{"compound": "KCu4S3", "space_group": "P4/mmm", "method": "PBEsol", "unit-cell volume (Z = 1) [Å³]": 133.8, "volume per atom [Å³]": 16.73}
{"compound": "Tl₄TiO₄", "space_group": "P2₁/c", "method": "r2SCAN", "unit-cell volume [Å³]": 858.2, "number of formula units Z": 4}
{"compound": "CdSc₂SnO₆", "space_group": "R3", "method": "LDA", "unit-cell volume (hexagonal axes) [Å³]": 359.6, "number of formula units Z": 3}
{"compound": "MnCo₂Pd", "space_group": "P4mm", "method": "AM05", "unit-cell volume [Å³]": 48.85, "number of formula units Z": 1}
{"compound": "InGaAlSb₃", "space_group": "Cc", "method": "MACE-MPA-0 (machine-learned potential)", "unit-cell volume [Å³]": 761.9, "number of atoms in the cell": 24}
{"compound": "zinc-blende germanium carbide", "space_group": "F4̄3m", "method": "PBE", "unit-cell volume (8 atoms) [Å³]": 97.66}
{"compound": "indium(I) bromide", "space_group": "Cmcm", "method": "PBEsol", "unit-cell volume (Z = 4) [Å³]": 241.7}
{"compound": "Au₂Ag₂Ga", "space_group": "Cmcm", "method": "SevenNet-l3i5 (machine-learned potential)", "unit-cell volume (20 atoms) [Å³]": 371.2, "volume per atom [Å³]": 18.56}